Task: estimate the r²SCAN result for Ag$_{12}$Mo$_4$O$_{17}$ (#10).
Answer: modulus of elasticity in shear 13 GPa and Young's modulus E 38 GPa